Simulation summary

Crystal & Space group & Method & Remark & Result \\
\hline
SrCa(SO$_4$)$_2$ & P$\bar{3}$m1 & hybrid DFT (HSE06) & - & electronic contribution to the dielectric constant 2.34; refractive index n 1.53; refractive index anisotropy (Δn) 0.015; reflectance R (hν < E$_g$) 0.044; clamped-ion polarisability 13.1 Å³ per formula unit \\
copper metavanadate (CuV$_2$O$_6$) & C2/c & hybrid DFT (HSE06) & - & electronic contribution to the dielectric constant 4.21; refractive index n 2.05; refractive index anisotropy (Δn) 0.102; reflectance R (hν < E$_g$) 0.119; clamped-ion polarisability 14.5 Å³ per formula unit \\
La$_3$NiInS$_7$ & P6$_3$ & r2SCAN and HSE06 & - & electronic contribution to the dielectric constant 6.31; vibrational part of the static dielectric constant 9.85; refractive index n 2.51; refractive index anisotropy (Δn) 0.049; reflectance R (hν < E$_g$) 0.185; clamped-ion polarisability 43.2 Å³ per formula unit \\
In$_3$VO$_7$ & Cmcm & DFT (r2SCAN) & has imaginary modes & electronic contribution to the dielectric constant 6.09; refractive index n 2.47; refractive index anisotropy (Δn) 0.443; reflectance R (hν < E$_g$) 0.179; clamped-ion polarisability 19.8 Å³ per formula unit; maximum polar-mode LO frequency ω$_{LO}$ 1025 cm⁻¹ \\
Ba$_4$Mn$_3$HfO$_{12}$ & R$\bar{3}$m & r2SCAN+U and HSE06 & - & electronic contribution to the dielectric constant 4.84; vibrational part of the static dielectric constant 16.7; refractive index n 2.20; refractive index anisotropy (Δn) 0.210; reflectance R (hν < E$_g$) 0.141; clamped-ion polarisability 35.8 Å³ per formula unit \\
Cu$_2$PO$_4$ & P$\bar{1}$ & hybrid DFT (HSE06) & - & electronic contribution to the dielectric constant 3.73; refractive index n 1.93; refractive index anisotropy (Δn) 0.211; reflectance R (hν < E$_g$) 0.101; clamped-ion polarisability 9.27 Å³ per formula unit \\
Ba$_3$MoO$_6$ & C2/m & DFT (r2SCAN) & - & electronic contribution to the dielectric constant 4.47; vibrational part of the static dielectric constant 32.3; refractive index n 2.11; refractive index anisotropy (Δn) 0.023; reflectance R (hν < E$_g$) 0.128; clamped-ion polarisability 21.6 Å³ per formula unit \\
MnInGaF$_6$ & P312 & hybrid DFT (HSE06) & - & electronic contribution to the dielectric constant 2.43; refractive index n 1.56; refractive index anisotropy (Δn) 0.001; reflectance R (hν < E$_g$) 0.048; clamped-ion polarisability 11.5 Å³ per formula unit \\
Ca$_6$MoO$_8$ & I4/mmm & r2SCAN+U and HSE06 & - & electronic contribution to the dielectric constant 3.42; vibrational part of the static dielectric constant 8.36; refractive index n 1.85; refractive index anisotropy (Δn) 0.016; reflectance R (hν < E$_g$) 0.089; clamped-ion polarisability 22.7 Å³ per formula unit \\
gadolinium chromate(V) (GdCrO$_4$) & I4$_1$22 & hybrid DFT (HSE06) & - & electronic contribution to the dielectric constant 4.13; refractive index n 2.03; refractive index anisotropy (Δn) 0.216; reflectance R (hν < E$_g$) 0.116; clamped-ion polarisability 9.94 Å³ per formula unit \\
CuMnF$_6$ & R$\bar{3}$ & hybrid DFT (HSE06) & - & electronic contribution to the dielectric constant 2.96; refractive index n 1.72; refractive index anisotropy (Δn) 0.036; reflectance R (hν < E$_g$) 0.070; clamped-ion polarisability 8.69 Å³ per formula unit \\
BaGeOF4 & Pbcm & DFT (r2SCAN) & - & electronic contribution to the dielectric constant 2.55; vibrational part of the static dielectric constant 7.07; refractive index n 1.60; refractive index anisotropy (Δn) 0.032; reflectance R (hν < E$_g$) 0.053; clamped-ion polarisability 7.67 Å³ per formula unit \\